With RPA@r2SCAN, we obtain for Sr$_2$PoS [P4/mmm, No. 123] an energy of mixing from SrPo and SrS in the Fm-3m structure of 147.2 meV/atom.